Simulation summary

r²SCAN run on Li3Ga (space group Fm-3m, #225) finished: cell volume V (16 atoms) = 254.7 Å³
r²SCAN run on NaSr2Th2Os6Si6 (space group I4/mmm, #139) finished: unit cell volume = 710.3 Å³, number of formula units Z = 2